First-principles data

Within DFT (r2SCAN), K3YSb2O6 in P-3m1, trigonal is found to have an E_form of -2.2 eV atom⁻¹.

Mn(NH3)2Br2 in C2/m, monoclinic was studied in r2SCAN+U+rVV10, where its E_form equals -0.7 eV atom⁻¹. Measurements on Mn(NH3)2Br2 (phase not stated) find a formation enthalpy of -154.7 kcal/mol (single crystal, 298.15 K).

ordered GaP0.8Sb0.2 in Imm2, orthorhombic was studied in PBEsol+D3, where its E_form equals -0.3 eV atom⁻¹.

Within hybrid DFT (HSE06), Co2MnNiB2 in Fmm2, orthorhombic is found to have an E_form of -0.3 eV atom⁻¹.